DFT results

Task: estimate the r²SCAN+rVV10 result for Fe2SeS2 (C2/m).
Answer: volume of the unit cell 385.0 Å³ and number of formula units Z 4

Q: What does r²SCAN+rVV10 give for In4SnBi4 intermetallic (#87)?
A: The volume of the unit cell is 516.6 Å³ and the number of atoms in the cell is 18.

Q: What does PET-OMAD-S (machine-learned potential) give for Cu3PS4 (Pm)?
A: The volume of the unit cell is 136.4 Å³ and the number of formula units Z is 1.

Task: estimate the r²SCAN+rVV10 result for KNi2Te2 (I4/mmm).
Answer: volume of the unit cell (10 atoms) 234.4 Å³

Q: What does vdW-DF3-opt2 give for barium copper indium sulfide (BaCuInS3) (#63)?
A: The volume of the unit cell (24 atoms) is 523.9 Å³.

Task: estimate the r²SCAN+rVV10 result for diyttrium tritelluride (#2).
Answer: volume of the unit cell 699.4 Å³ and number of formula units Z 4

Q: What does PET-MAD-S 1.6 (machine-learned potential) give for Ba2Sr4N3H3 (C2/m)?
A: The volume of the unit cell is 499.6 Å³, the number of atoms in the cell is 24 and the volume per atom is 20.82 Å³.

Q: What does r²SCAN+U give for lanthanum bismuth nickel oxide (LaBiNiO6) (#149)?
A: The volume of the unit cell (9 atoms) is 122.4 Å³ and the volume per atom is 13.60 Å³.

Task: estimate the r²SCAN result for Ba2Pb3O8 (C2/m).
Answer: volume of the unit cell 461.8 Å³, number of formula units Z 2 and volume per atom 17.76 Å³

Task: estimate the r²SCAN result for YbNi2H6 (P6/mmm).
Answer: volume of the unit cell 67.68 Å³, number of formula units Z 1 and volume per atom 7.520 Å³

Task: estimate the MACE-MPA-0 (machine-learned potential) result for Ce2MnN2Cl2 (I4/mmm).
Answer: volume of the unit cell 242.0 Å³ and number of formula units Z 2

Task: estimate the r²SCAN+rVV10 result for Cs2PdAu2 intermetallic (#64).
Answer: volume of the unit cell 592.8 Å³ and number of formula units Z 4